First-principles data

At the r2SCAN+rVV10 level, Pb₁₅TiO₁₇ (lead titanium oxide) (space group Pmm2) shows a vacuum level difference between the two sides of the monolayer of 0.40 eV, a single-layer thickness (outermost atoms, center to center) of 4.46 angstrom, a repeat distance per layer in the bulk of 4.89 angstrom and a minimum interlayer atom–atom distance of 2.92 angstrom.